{"compound": "WGeV", "space_group": "I4mm", "method": "PBEsol", "volume of the conventional unit cell (Z = 2) [Å³]": 85.38}
{"compound": "TaWN2", "space_group": "Pmc21", "method": "PBEsol", "volume of the conventional unit cell [Å³]": 97.05, "number of atoms in the cell": 8, "volume per atom [Å³]": 12.13}
{"compound": "MnAu", "space_group": "R-3m", "method": "PET-OMat-S (machine-learned potential)", "remark": "not the ground state", "volume of the conventional unit cell (hexagonal axes, Z = 3) [Å³]": 100.6}
{"compound": "chalcopyrite CdSiAs2", "space_group": "I-42d", "method": "LDA", "volume of the conventional unit cell [Å³]": 368.3, "number of atoms in the cell": 16}
{"compound": "MoRu2Co", "space_group": "P-6m2", "method": "r2SCAN", "volume of the conventional unit cell (Z = 1) [Å³]": 54.04}
{"compound": "lanthanum scandate", "space_group": "P3m1", "method": "PBE", "volume of the conventional unit cell [Å³]": 70.71, "number of atoms in the cell": 5}
{"compound": "tristrontium aluminate", "space_group": "I4/mmm", "method": "r2SCAN", "volume of the conventional unit cell (22 atoms) [Å³]": 283.6, "volume per atom [Å³]": 12.89}
{"compound": "Pb3Ga2I8", "space_group": "C2/m", "method": "r2SCAN+rVV10", "volume of the conventional unit cell (Z = 2) [Å³]": 1112}
{"compound": "AlZr4InC2", "space_group": "P-6m2", "method": "PET-MAD-S 1.6 (machine-learned potential)", "volume of the conventional unit cell [Å³]": 143.3, "number of formula units Z": 1, "volume per atom [Å³]": 17.91}
{"compound": "ordered GeS0.25Se0.5Te0.25", "space_group": "P4/mmm", "method": "r2SCAN", "volume of the conventional unit cell [Å³]": 182.3, "number of atoms in the cell": 8}
{"compound": "SiGe3", "space_group": "P3m1", "method": "PBEsol", "volume of the conventional unit cell [Å³]": 87.85, "number of formula units Z": 1}
{"compound": "AgGe2As3", "space_group": "Imm2", "method": "PET-OMat-S (machine-learned potential)", "volume of the conventional unit cell (Z = 2) [Å³]": 299.9}